Computed values

Q: What does PET-OMat-S (machine-learned potential) give for LiCu4S4 (space group P-3m1)?
A: The unit cell volume (Z = 1) is 145.2 Å³.

Q: What does PET-OMat-S (machine-learned potential) give for MgYAlSi2 (space group P3m1)?
A: The unit cell volume (Z = 1) is 107.0 Å³.

Task: estimate the r2SCAN result for half-Heusler MgCuSb.
Answer: unit cell volume (12 atoms) 237.1 Å³

Q: What does PBEsol give for Mg3Au2Ag3 (space group P-62m)?
A: The unit cell volume (8 atoms) is 141.8 Å³.

Task: estimate the MACE-MPA-0 (machine-learned potential) result for YSc3InN5 (space group Imm2).
Answer: unit cell volume (20 atoms) 249.1 Å³

Task: estimate the r2SCAN+U result for Cs4CoTiO6 (space group C2/m).
Answer: unit cell volume (48 atoms) 1066 Å³

Q: What does PET-OMat-S (machine-learned potential) give for Cd2HgZnSe4 (space group Ima2)?
A: The unit cell volume is 911.2 Å³ and the number of atoms in the cell is 32.

Q: What does MACE-MPA-0 (machine-learned potential) give for ZrCu2Hg (space group Fm-3m)?
A: The unit cell volume (Z = 4) is 264.7 Å³ and the volume per atom is 16.54 Å³.